Computed values

We ran r2SCAN+rVV10 on SbICl6 [P-1] and found that its principal component of the electric field gradient at the antimony site is 18.7 ×10²¹ V/m², its EFG asymmetry (Sb) is 0.08, its magnitude of the Sb quadrupole coupling constant is 246 MHz, its max. NQR freq. (Sb) is 73.6 MHz, its principal component of the electric field gradient at the iodine site is 196 ×10²¹ V/m² and its EFG asymmetry (I) is 0.04.
When conduction electrons in Sr₅Ga₆O₁₄ [P2₁/c, monoclinic] is calculated with HSE06 + spin-orbit coupling, the maximum PF/τ at room temperature is 2.5 ×10¹⁰ W/(m K² s), the maximum PF/τ at 600 K is 7.0 ×10¹⁰ W/(m K² s) and the maximum PF/τ at 900 K is 13 ×10¹⁰ W/(m K² s).